DFT results

zinc zirconate [R3m, No. 160] | r²SCAN | total spin moment 0.00 μB per formula unit
tristrontium aluminate [I4̄, No. 82] | HSE06 | total spin moment 0.00 μB per formula unit
Fe4CoNi3 [I4/mmm] | PBEsol (remark: another spin order may be lower) | total spin moment 13.16 μB per formula unit
HfSe₂Cl₂ [C2/m, No. 12] | HSE06+D3 | total spin moment 0.00 μB per formula unit
Ca₃Fe₂O₆ [I4/mmm, No. 139] | PBE | total spin moment 0.00 μB per formula unit
La2SnTe [I41/amd] | r²SCAN | total spin moment 0.00 μB per formula unit
Cr₂Mo₂Si₂N₇ [P3̄m1, No. 164] | r²SCAN | total spin moment 0.00 μB per formula unit
Ti₅Re₃Pt [P3m1, No. 156] | LDA | total spin moment 0.00 μB per formula unit
Cu3Te2 [P21/m] | r²SCAN | total spin moment 0.00 μB per formula unit
Cu₃PdNbS₄ [P4̄3m, No. 215] | PBE | total spin moment 0.00 μB per formula unit
Fe8Co2SnSi [I4/mmm] | r²SCAN (remark: another spin order may be lower) | total spin moment 23.94 μB per formula unit
YZr₄N₆ [Cmcm, No. 63] | r2SCAN+rVV10 | total spin moment 0.00 μB per formula unit
TaFeCoSi [F4̄3m, No. 216] | HSE06 | total spin moment 2.0 μB per formula unit
LaPdAl [P6̄2m, No. 189] | r²SCAN | total spin moment 0.00 μB per formula unit
Mn8AgO13 [R-3] | r²SCAN (remark: another spin order may be lower) | total spin moment 31.00 μB per formula unit
RuNiPtTi [F-43m] | PBEsol (remark: another spin order may be lower) | total spin moment 0.77 μB per formula unit